DFT results

MACE-MPA-0 (machine-learned potential) run on V5Pt [Cmmm] finished: cell volume V = 164.0 Å³, number of atoms in the cell = 12
r²SCAN run on Mg2Sn [P-62m] finished: volume of the conventional unit cell (9 atoms) = 213.1 Å³, volume per atom = 23.68 Å³
r²SCAN+rVV10 run on CdTh3Pa2Te4 [P4/mmm] finished: cell volume V (Z = 1) = 278.5 Å³
EAM (force field) run on L10 AuCu [P4/mmm] (remark: doubtful: it relaxed to a cell whose proportions differ from the given one's by over 8%) finished: cell volume V (Z = 1) = 28.22 Å³
r²SCAN+D3(BJ) run on ZrNb2WSe8 [Pmm2] finished: volume of the conventional unit cell = 270.2 Å³, number of atoms in the cell = 12
PET-OMat-S (machine-learned potential) run on VCoB2 [I-4m2] finished: unit cell volume (Z = 4) = 135.5 Å³, volume per atom = 8.467 Å³
EAM (force field) run on AuAg3 [P63/mmc] finished: cell volume V (8 atoms) = 135.5 Å³
GGA-PBEsol run on TaCl5 [C2/m] finished: volume of the unit cell = 2134 Å³, number of atoms in the cell = 72
HSE06 run on Pb3HgZnS5 [R3m] finished: volume of the conventional unit cell (hexagonal axes) = 894.8 Å³, number of atoms in the cell = 30
PET-MAD-S 1.6 (machine-learned potential) run on In2GaAl2As5 [R3m] finished: unit cell volume (hexagonal axes) = 751.7 Å³, number of formula units Z = 3, volume per atom = 25.06 Å³
MACE-MPA-0 (machine-learned potential) run on chalcopyrite MgGeP2 finished: volume of the unit cell (Z = 4) = 357.1 Å³
r²SCAN+rVV10 run on LuLaN2 [R-3m] finished: volume of the unit cell (hexagonal axes) = 188.0 Å³, number of atoms in the cell = 12, volume per atom = 15.67 Å³
r²SCAN+U run on Mn2V3O8 [R-3] finished: volume of the conventional unit cell (hexagonal axes, 39 atoms) = 446.2 Å³
r²SCANh run on NaInTe2 [I4/mcm] finished: unit cell volume = 507.8 Å³, number of formula units Z = 4, volume per atom = 31.74 Å³
r²SCAN run on Li5SbS4Cl2 [Amm2] finished: unit cell volume (Z = 2) = 479.8 Å³
GGA-PBE run on fluorite-type PbF2 finished: unit cell volume = 211.9 Å³, number of formula units Z = 4